Computed values

## TiAgIn (Cmcm)
r2SCAN results
energy above hull (E_hull): 19 meV/atom
atomization energy per atom: 3.47 eV per atom
density of states at the Fermi energy: 0.42 per eV per atom
γ_bare: 2.94 mJ/(mol K²)
ρ_calc: 8.00 g cm⁻³

## Y4Ag3Zn (P4/mmm)
r2SCAN results
energy above hull (E_hull): 0.0 meV/atom
atomization energy per atom: 3.66 eV per atom
density of states at the Fermi energy: 0.59 per eV per atom
γ_bare: 11.20 mJ/(mol K²)
ρ_calc: 6.57 g cm⁻³

## Zr3Zn2 (P4/mmm)
r2SCAN results
energy above hull (E_hull): 14 meV/atom
atomization energy per atom: 4.25 eV per atom
density of states at the Fermi energy: 0.55 per eV per atom
γ_bare: 6.50 mJ/(mol K²)
ρ_calc: 6.91 g cm⁻³
experimental value: Zr3Zn2 (P42/mnm): density 6.62 g/cm³ (single crystal, X-ray density)

## Sc2AuZn (Pmmn)
r2SCAN results
energy above hull (E_hull): 0.0 meV/atom
atomization energy per atom: 3.88 eV per atom
density of states at the Fermi energy: 0.30 per eV per atom
γ_bare: 2.84 mJ/(mol K²)
ρ_calc: 7.76 g cm⁻³
energy of formation including the spin-orbit interaction: -0.671 eV per atom